Q: What does r²SCAN give for rhombohedral Pr2Co15Al2 [R-3m]?
A: The shear modulus of elasticity is 52 GPa and the E is 140 GPa.

Q: What does r²SCAN give for hexagonal HfCoAl [P-62m]?
A: The shear modulus of elasticity is 78.2 GPa, the E is 200 GPa, the ν is 0.28, the crystal density is 9.55 g cm⁻³, the bulk modulus of elasticity is 149 GPa and the universal anisotropy index (5G_V/GR + KV/KR − 6) is 0.80.

Q: What does r²SCAN give for orthorhombic ordered TaTe0.5S1.5 [Imm2]?
A: The shear modulus of elasticity is 19 GPa and the E is 48 GPa.

Task: estimate the r²SCAN result for rhombohedral KTlO2 [R-3m].
Answer: shear modulus of elasticity 32.8 GPa, E 87.2 GPa, ν 0.33, crystal density 7.28 g cm⁻³, bulk modulus of elasticity 84.7 GPa and universal anisotropy index (5G_V/GR + KV/KR − 6) 0.36

Task: estimate the r²SCAN result for trigonal AgZnGaF6 [P-31c].
Answer: shear modulus of elasticity 17.0 GPa, E 46.3 GPa, ν 0.37, crystal density 4.85 g cm⁻³, bulk modulus of elasticity 48.6 GPa and universal anisotropy index (5G_V/GR + KV/KR − 6) 1.5

Q: What does r²SCAN give for orthorhombic In3Ga8Al3 [Immm]?
A: The shear modulus of elasticity is 13.0 GPa, the E is 36.2 GPa, the ν is 0.39, the crystal density is 5.96 g cm⁻³ and the bulk modulus of elasticity is 56.9 GPa.

Q: What does r²SCAN give for LaRhTe [F-43m]?
A: The shear modulus of elasticity is 33 GPa and the E is 89 GPa.

Task: estimate the r²SCAN result for Ba2MgGa7 [P-4m2].
Answer: shear modulus of elasticity 35.2 GPa, E 85.5 GPa, ν 0.22, crystal density 5.69 g cm⁻³, bulk modulus of elasticity 50.1 GPa and universal anisotropy index (5G_V/GR + KV/KR − 6) 0.39

Task: estimate the r²SCAN result for tetragonal Na2UF8 [I4/mmm].
Answer: shear modulus of elasticity 12.2 GPa, E 32.1 GPa, ν 0.31, crystal density 4.58 g cm⁻³, bulk modulus of elasticity 25.1 GPa and universal anisotropy index (5G_V/GR + KV/KR − 6) 2.9

Q: What does r²SCAN give for monoclinic Cu2HgSiSeS3 [Cm]?
A: The shear modulus of elasticity is 29 GPa and the E is 77 GPa.

Task: estimate the r2SCAN+rVV10 result for C10H8CoN14 [C2/c].
Answer: shear modulus of elasticity 5.6 GPa, E 15.6 GPa, ν 0.39, crystal density 1.73 g cm⁻³, bulk modulus of elasticity 21.0 GPa and universal anisotropy index (5G_V/GR + KV/KR − 6) 4.1

Q: What does r²SCAN give for orthorhombic YSc3Rh2 [Pmc2_1]?
A: The shear modulus of elasticity is 14.7 GPa, the E is 41.8 GPa, the ν is 0.42, the crystal density is 5.66 g cm⁻³, the bulk modulus of elasticity is 85.2 GPa and the universal anisotropy index (5G_V/GR + KV/KR − 6) is 0.62.

Task: estimate the r²SCAN result for orthorhombic Mg2Au3Al [Cmmm].
Answer: shear modulus of elasticity 33.3 GPa, E 90.2 GPa, ν 0.35, crystal density 10.8 g cm⁻³, bulk modulus of elasticity 103 GPa and universal anisotropy index (5G_V/GR + KV/KR − 6) 2.2

Task: estimate the r²SCAN result for tetragonal NaAgAl3Si [P4/nmm].
Answer: shear modulus of elasticity 30 GPa and E 77 GPa

Q: What does r²SCAN give for CoMnS4 [P21/c]?
A: The shear modulus of elasticity is 82.9 GPa, the E is 197 GPa, the ν is 0.19, the crystal density is 4.69 g cm⁻³, the bulk modulus of elasticity is 105 GPa and the universal anisotropy index (5G_V/GR + KV/KR − 6) is 0.13.

Q: What does r²SCAN give for trigonal SrAs2O6 [P-31m]?
A: The shear modulus of elasticity is 66 GPa and the E is 168 GPa.

Q: What does r²SCAN give for tetragonal LaMnPN [P4/nmm]?
A: The shear modulus of elasticity is 96.3 GPa, the E is 241 GPa, the ν is 0.25, the crystal density is 6.62 g cm⁻³, the bulk modulus of elasticity is 160 GPa and the universal anisotropy index (5G_V/GR + KV/KR − 6) is 0.23.

Task: estimate the r2SCAN+U result for CuFeO(PO4) [Pnma].
Answer: shear modulus of elasticity 59.9 GPa, E 159 GPa, ν 0.33, crystal density 4.41 g cm⁻³, bulk modulus of elasticity 146 GPa and universal anisotropy index (5G_V/GR + KV/KR − 6) 0.58

Task: estimate the r²SCAN result for HoMn2Si2 [I4/mmm].
Answer: shear modulus of elasticity 90.0 GPa, E 220 GPa, ν 0.22, crystal density 7.05 g cm⁻³, bulk modulus of elasticity 132 GPa and universal anisotropy index (5G_V/GR + KV/KR − 6) 0.47

Q: What does r²SCAN give for tetragonal SrAu2SnGe [P4/nmm]?
A: The shear modulus of elasticity is 25.0 GPa, the E is 67.5 GPa, the ν is 0.35, the crystal density is 9.64 g cm⁻³, the bulk modulus of elasticity is 74.0 GPa and the universal anisotropy index (5G_V/GR + KV/KR − 6) is 0.14.

Task: estimate the r²SCAN result for tetragonal Ni6AlGe [P4/mmm].
Answer: shear modulus of elasticity 104 GPa, E 267 GPa, ν 0.29, crystal density 8.53 g cm⁻³, bulk modulus of elasticity 210 GPa and universal anisotropy index (5G_V/GR + KV/KR − 6) 0.48

Q: What does r2SCAN+U+rVV10 give for rhombohedral Cs4MnCl6 [R-3c]?
A: The shear modulus of elasticity is 10 GPa and the E is 25 GPa.

Task: estimate the r2SCAN+rVV10 result for orthorhombic Y3BiSb2 [Immm].
Answer: shear modulus of elasticity 39.6 GPa, E 98.5 GPa, ν 0.24, crystal density 6.62 g cm⁻³, bulk modulus of elasticity 63.9 GPa and universal anisotropy index (5G_V/GR + KV/KR − 6) 1.1

Q: What does r2SCAN+rVV10 give for monoclinic C16H17NO2S [P2_1]?
A: The shear modulus of elasticity is 3.8 GPa, the E is 10.3 GPa, the ν is 0.35, the crystal density is 1.38 g cm⁻³, the bulk modulus of elasticity is 10.9 GPa and the universal anisotropy index (5G_V/GR + KV/KR − 6) is 0.78.

Task: estimate the r2SCAN+U result for Li3CrF6 [Pna21].
Answer: shear modulus of elasticity 34.2 GPa, E 86.9 GPa, ν 0.27, crystal density 3.14 g cm⁻³, bulk modulus of elasticity 61.9 GPa and universal anisotropy index (5G_V/GR + KV/KR − 6) 0.20

Q: What does r²SCAN give for AgZn2 [C2/m]?
A: The shear modulus of elasticity is 36.8 GPa, the E is 98.4 GPa, the ν is 0.34, the crystal density is 8.74 g cm⁻³, the bulk modulus of elasticity is 101 GPa and the universal anisotropy index (5G_V/GR + KV/KR − 6) is 0.20.

Task: estimate the r2SCAN+rVV10 result for AsOF [P21].
Answer: shear modulus of elasticity 10.2 GPa, E 24.3 GPa, ν 0.19, crystal density 3.81 g cm⁻³, bulk modulus of elasticity 10.7 GPa and universal anisotropy index (5G_V/GR + KV/KR − 6) 5.6

Task: estimate the r²SCAN result for Ba2Au3P [Pmm2].
Answer: shear modulus of elasticity 23.6 GPa, E 62.3 GPa, ν 0.32, crystal density 9.10 g cm⁻³, bulk modulus of elasticity 55.9 GPa and universal anisotropy index (5G_V/GR + KV/KR − 6) 0.25

Task: estimate the r²SCAN result for cubic ZrPdZn2 [F-43m].
Answer: shear modulus of elasticity 31.4 GPa, E 87.4 GPa, ν 0.39, crystal density 8.49 g cm⁻³, bulk modulus of elasticity 135 GPa and universal anisotropy index (5G_V/GR + KV/KR − 6) 2.9

Task: estimate the r2SCAN+rVV10 result for cubic CuTi2S4.
Answer: shear modulus of elasticity 41 GPa and E 108 GPa

Task: estimate the r2SCAN+rVV10 result for cubic Eu4Bi3 [I-43d].
Answer: shear modulus of elasticity 25.1 GPa, E 62.4 GPa, ν 0.24, crystal density 8.69 g cm⁻³, bulk modulus of elasticity 40.3 GPa and universal anisotropy index (5G_V/GR + KV/KR − 6) 0.28

Task: estimate the r2SCAN+rVV10 result for tetragonal PdMo(NH3)4O4 [I4_1/amd].
Answer: shear modulus of elasticity 8.0 GPa, E 22.1 GPa, ν 0.39, crystal density 2.63 g cm⁻³, bulk modulus of elasticity 31.8 GPa and universal anisotropy index (5G_V/GR + KV/KR − 6) 12